Task: estimate the HSE06 with spin–orbit coupling result for holes in BaAgSb (space group P63/mmc).
Answer: Seebeck coefficient at 600 K (doping 1e+18 per cm³) 219 μV/K, Seebeck coefficient at 600 K (doping 1e+19 per cm³) 161 μV/K and Seebeck coefficient at 600 K (doping 1e+20 per cm³) 74 μV/K